DFT results

| Formula | Space group | Functional | Energy above the hull (EAH) [meV per atom] | Cohesive energy of the solid [eV/atom] | Total DOS at the Fermi energy [per eV per atom] | Bare electronic specific heat coefficient γ [mJ/(mol K²)] | ρ [g/cm³] |
|---|---|---|---|---|---|---|---|
| MgAg3Al | P2_1/c | r2SCAN | 23 | 2.89 | 0.29 | 3.45 | 7.31 |